{"compound": "CoHfSi", "space_group": "Pnma", "method": "r2SCAN", "stiffness coefficient c44 [GPa]": 135, "stiffness coefficient c55 [GPa]": 118, "stiffness coefficient c66 [GPa]": 126}
{"compound": "Bi4Sr10O3", "space_group": "I4/mmm", "method": "r²SCAN+rVV10", "partial DOS of Sr 4d states at E_F per eV and Sr atom": 0.51, "partial DOS of Bi 6s states at E_F per eV and Bi atom": 0.037, "partial DOS of Bi 6p states at E_F per eV and Bi atom": 0.052, "partial DOS of O 2p states at E_F per eV and O atom": 0.020}